DFT results

With GFN1-xTB (tight binding), we obtain for wurtzite GaAs [P63mc] a conventional cell volume (4 atoms) of 96.31 Å³.
Calculations on Y2NiSi [Amm2, #38] with vdW-DF3-opt2 yield a unit cell volume of 166.8 Å³ and a number of formula units Z of 2.